TbAl2Si2 (P-3m1) | GGA-PBEsol | volume of the unit cell: 98.00 Å³ | number of formula units Z: 1